Computed values

IrGa2 [Cmcm]; HSE06 with spin–orbit coupling; Seebeck coefficient at zero doping and 300 K with 1/τ(E) ∝ DOS(E): 1 μV K⁻¹; Seebeck coefficient at zero doping and 600 K with 1/τ(E) ∝ DOS(E): 4 μV K⁻¹; Seebeck coefficient at zero doping and 900 K with 1/τ(E) ∝ DOS(E): 7 μV K⁻¹
Ag$_{2}$MgGeSe$_{4}$ [I$\bar{4}$]; HSE06 with spin–orbit coupling; Seebeck coefficient at zero doping and 900 K with 1/τ(E) ∝ DOS(E): -847 μV K⁻¹
InSe$_{3}$ [P1]; r2SCAN with spin–orbit coupling (remark: The undoped crystal's own electrons and holes change the coefficient by 10 μV/K or more up to 10¹⁹ per cm³ at 900 K, and the second set's often at heavier doping and lower temperature too. Those values, of which some even have their sign reversed, hang on the gap, and on giving electrons and holes the same relaxation time. r2SCAN usually makes a gap too narrow. HSE06 gives these bands a gap of 1.40 eV); Seebeck coefficient at zero doping and 600 K with 1/τ(E) ∝ DOS(E): -738 μV K⁻¹; Seebeck coefficient at zero doping and 900 K with 1/τ(E) ∝ DOS(E): -496 μV K⁻¹
ordered BeGe$_{0.5}$Si$_{0.5}$P$_{2}$ [I$\bar{4}$]; r2SCAN with spin–orbit coupling; Seebeck coefficient at zero doping and 600 K with 1/τ(E) ∝ DOS(E): -675 μV K⁻¹; Seebeck coefficient at zero doping and 900 K with 1/τ(E) ∝ DOS(E): -433 μV K⁻¹
RbPt$_{2}$S$_{3}$ [R$\bar{3}$m]; r2SCAN with spin–orbit coupling (remark: The undoped crystal's own electrons and holes change the coefficient by 10 μV/K or more up to 10¹⁸ per cm³ at 900 K, and the second set's often at heavier doping and lower temperature too. Those values hang on the gap, and on giving electrons and holes the same relaxation time. r2SCAN usually makes a gap too narrow. HSE06 gives these bands a gap of 2.07 eV); Seebeck coefficient at zero doping and 900 K with 1/τ(E) ∝ DOS(E): -762 μV K⁻¹
YSe$_{2}$ [P2$_{1}$/c]; r2SCAN with spin–orbit coupling (remark: The undoped crystal's own electrons and holes change the coefficient by 10 μV/K or more up to 10¹⁹ per cm³ at 600 K and up to 10¹⁹ at 900 K, and the second set's often at heavier doping and lower temperature too. Those values hang on the gap, and on giving electrons and holes the same relaxation time. r2SCAN usually makes a gap too narrow. HSE06 gives these bands a gap of 0.54 eV); Seebeck coefficient at zero doping and 300 K with 1/τ(E) ∝ DOS(E): -227 μV K⁻¹; Seebeck coefficient at zero doping and 600 K with 1/τ(E) ∝ DOS(E): -96 μV K⁻¹; Seebeck coefficient at zero doping and 900 K with 1/τ(E) ∝ DOS(E): -31 μV K⁻¹
YN [P6$_{3}$/mmc]; r2SCAN with spin–orbit coupling; Seebeck coefficient at zero doping and 600 K with 1/τ(E) ∝ DOS(E): 34 μV K⁻¹; Seebeck coefficient at zero doping and 900 K with 1/τ(E) ∝ DOS(E): -39 μV K⁻¹
AgMnO$_{4}$ [P2$_{1}$/c]; r2SCAN with spin–orbit coupling (remark: The undoped crystal's own electrons and holes change the coefficient by 10 μV/K or more up to 10¹⁸ per cm³ at 600 K and up to 10²⁰ at 900 K, and the second set's often at heavier doping and lower temperature too. Those values hang on the gap, and on giving electrons and holes the same relaxation time. r2SCAN usually makes a gap too narrow. HSE06 gives these bands a gap of 1.41 eV); Seebeck coefficient at zero doping and 600 K with 1/τ(E) ∝ DOS(E): 265 μV K⁻¹; Seebeck coefficient at zero doping and 900 K with 1/τ(E) ∝ DOS(E): 200 μV K⁻¹
GeP$_{7}$ [P2$_{1}$/c]; HSE06 with spin–orbit coupling; Seebeck coefficient at zero doping and 600 K with 1/τ(E) ∝ DOS(E): 712 μV K⁻¹; Seebeck coefficient at zero doping and 900 K with 1/τ(E) ∝ DOS(E): 511 μV K⁻¹
AuInSnS$_{3}$ [Cmcm]; HSE06 with spin–orbit coupling; Seebeck coefficient at zero doping and 600 K with 1/τ(E) ∝ DOS(E): 466 μV K⁻¹; Seebeck coefficient at zero doping and 900 K with 1/τ(E) ∝ DOS(E): 332 μV K⁻¹
InSe [I4/mmm]; HSE06 with spin–orbit coupling; Seebeck coefficient at zero doping and 300 K with 1/τ(E) ∝ DOS(E): 26 μV K⁻¹; Seebeck coefficient at zero doping and 600 K with 1/τ(E) ∝ DOS(E): -26 μV K⁻¹; Seebeck coefficient at zero doping and 900 K with 1/τ(E) ∝ DOS(E): -60 μV K⁻¹
ordered In$_{0.75}$Al$_{0.25}$Sb [P$\bar{4}$3m]; r2SCAN with spin–orbit coupling (remark: The undoped crystal's own electrons and holes change the coefficient by 10 μV/K or more up to 10¹⁸ per cm³ at 600 K and up to 10¹⁹ at 900 K, and the second set's often at heavier doping and lower temperature too. Those values, of which some even have their sign reversed, hang on the gap, and on giving electrons and holes the same relaxation time. r2SCAN usually makes a gap too narrow. HSE06 gives these bands a gap of 0.60 eV); Seebeck coefficient at zero doping and 300 K with 1/τ(E) ∝ DOS(E): -618 μV K⁻¹; Seebeck coefficient at zero doping and 600 K with 1/τ(E) ∝ DOS(E): -292 μV K⁻¹; Seebeck coefficient at zero doping and 900 K with 1/τ(E) ∝ DOS(E): -196 μV K⁻¹
AgBiSeS [P6$_{3}$mc]; r2SCAN with spin–orbit coupling (remark: The undoped crystal's own electrons and holes change the coefficient by 10 μV/K or more up to 10¹⁹ per cm³ at 600 K and up to 10²⁰ at 900 K, and the second set's often at heavier doping and lower temperature too. Those values, of which some even have their sign reversed, hang on the gap, and on giving electrons and holes the same relaxation time. r2SCAN usually makes a gap too narrow. HSE06 gives these bands a gap of 0.85 eV); Seebeck coefficient at zero doping and 600 K with 1/τ(E) ∝ DOS(E): -458 μV K⁻¹; Seebeck coefficient at zero doping and 900 K with 1/τ(E) ∝ DOS(E): -298 μV K⁻¹
Ni$_{3}$InN [Pm$\bar{3}$m]; r2SCAN with spin–orbit coupling (remark: The undoped crystal's own electrons and holes change the coefficient by 10 μV/K or more up to 10²¹ per cm³ at 300 K, up to 10²¹ at 600 K and up to 10²¹ at 900 K, and the second set's often at heavier doping and lower temperature too. Those values hang on the overlap, and on giving electrons and holes the same relaxation time. r2SCAN can close a real gap. HSE06 gives these bands no gap); Seebeck coefficient at zero doping and 300 K with 1/τ(E) ∝ DOS(E): -11 μV K⁻¹; Seebeck coefficient at zero doping and 600 K with 1/τ(E) ∝ DOS(E): -22 μV K⁻¹; Seebeck coefficient at zero doping and 900 K with 1/τ(E) ∝ DOS(E): -32 μV K⁻¹
Ba$_{2}$ZnN$_{2}$ [I4/mmm]; r2SCAN with spin–orbit coupling (remark: The undoped crystal's own electrons and holes change the coefficient by 10 μV/K or more up to 10¹⁸ per cm³ at 600 K and up to 10¹⁹ at 900 K, and the second set's often at heavier doping and lower temperature too. Those values, of which some even have their sign reversed, hang on the gap, and on giving electrons and holes the same relaxation time. r2SCAN usually makes a gap too narrow. HSE06 gives these bands a gap of 1.21 eV); Seebeck coefficient at zero doping and 600 K with 1/τ(E) ∝ DOS(E): -330 μV K⁻¹; Seebeck coefficient at zero doping and 900 K with 1/τ(E) ∝ DOS(E): -336 μV K⁻¹
Sb$_{3}$AsS$_{6}$ [Pmc2$_{1}$]; r2SCAN with spin–orbit coupling (remark: The undoped crystal's own electrons and holes change the coefficient by 10 μV/K or more up to 10¹⁸ per cm³ at 900 K, and the second set's often at heavier doping and lower temperature too. Those values hang on the gap, and on giving electrons and holes the same relaxation time. r2SCAN usually makes a gap too narrow. HSE06 gives these bands a gap of 1.42 eV); Seebeck coefficient at zero doping and 600 K with 1/τ(E) ∝ DOS(E): -849 μV K⁻¹; Seebeck coefficient at zero doping and 900 K with 1/τ(E) ∝ DOS(E): -575 μV K⁻¹
K$_{3}$As [P6$_{3}$/mmc]; HSE06 with spin–orbit coupling; Seebeck coefficient at zero doping and 600 K with 1/τ(E) ∝ DOS(E): -463 μV K⁻¹; Seebeck coefficient at zero doping and 900 K with 1/τ(E) ∝ DOS(E): -278 μV K⁻¹
Y$_{2}$CH$_{2}$ [P$\bar{3}$m1]; r2SCAN with spin–orbit coupling (remark: The undoped crystal's own electrons and holes change the coefficient by 10 μV/K or more up to 10²⁰ per cm³ at 300 K, up to 10²⁰ at 600 K and up to 10²⁰ at 900 K, and the second set's often at heavier doping and lower temperature too. Those values, of which some even have their sign reversed, hang on the overlap, and on giving electrons and holes the same relaxation time. r2SCAN can close a real gap. HSE06 gives these bands no gap); Seebeck coefficient at zero doping and 300 K with 1/τ(E) ∝ DOS(E): 38 μV K⁻¹; Seebeck coefficient at zero doping and 600 K with 1/τ(E) ∝ DOS(E): 70 μV K⁻¹; Seebeck coefficient at zero doping and 900 K with 1/τ(E) ∝ DOS(E): 65 μV K⁻¹
ScTaS4 [P2/m]; r2SCAN with spin–orbit coupling (remark: The undoped crystal's own electrons and holes change the coefficient by 10 μV/K or more up to 10¹⁸ per cm³ at 300 K, up to 10¹⁹ at 600 K and up to 10²⁰ at 900 K, and the second set's often at heavier doping and lower temperature too. Those values, of which some even have their sign reversed, hang on the gap, and on giving electrons and holes the same relaxation time. r2SCAN usually makes a gap too narrow. HSE06 gives these bands a gap of 0.70 eV); Seebeck coefficient at zero doping and 300 K with 1/τ(E) ∝ DOS(E): -306 μV K⁻¹; Seebeck coefficient at zero doping and 600 K with 1/τ(E) ∝ DOS(E): -120 μV K⁻¹; Seebeck coefficient at zero doping and 900 K with 1/τ(E) ∝ DOS(E): -86 μV K⁻¹
Yb4Mg4Fe3H22 [P-43m]; HSE06 with spin–orbit coupling; Seebeck coefficient at zero doping and 900 K with 1/τ(E) ∝ DOS(E): -682 μV K⁻¹
SrMg$_{5}$Bi$_{4}$ [P$\bar{3}$m1]; HSE06 with spin–orbit coupling; Seebeck coefficient at zero doping and 900 K with 1/τ(E) ∝ DOS(E): -18 μV K⁻¹
Zr$_{2}$Pd$_{2}$InSb [I$\bar{4}$2d]; r2SCAN with spin–orbit coupling (remark: The undoped crystal's own electrons and holes change the coefficient by 10 μV/K or more up to 10¹⁹ per cm³ at 600 K and up to 10²⁰ at 900 K, and the second set's often at heavier doping and lower temperature too. Those values, of which some even have their sign reversed, hang on the gap, and on giving electrons and holes the same relaxation time. HSE06 gives these bands a gap of 0.63 eV); Seebeck coefficient at zero doping and 300 K with 1/τ(E) ∝ DOS(E): -493 μV K⁻¹; Seebeck coefficient at zero doping and 600 K with 1/τ(E) ∝ DOS(E): -340 μV K⁻¹; Seebeck coefficient at zero doping and 900 K with 1/τ(E) ∝ DOS(E): -272 μV K⁻¹
pyrite-type PtP$_{2}$; HSE06 with spin–orbit coupling; Seebeck coefficient at zero doping and 900 K with 1/τ(E) ∝ DOS(E): 588 μV K⁻¹
Mg$_{3}$Si$_{9}$B$_{36}$C [R3m]; r2SCAN with spin–orbit coupling (remark: The undoped crystal's own electrons and holes change the coefficient by 10 μV/K or more up to 10¹⁸ per cm³ at 900 K, and the second set's often at heavier doping and lower temperature too. Those values hang on the gap, and on giving electrons and holes the same relaxation time. r2SCAN usually makes a gap too narrow. HSE06 gives these bands a gap of 1.64 eV); Seebeck coefficient at zero doping and 600 K with 1/τ(E) ∝ DOS(E): -856 μV K⁻¹; Seebeck coefficient at zero doping and 900 K with 1/τ(E) ∝ DOS(E): -585 μV K⁻¹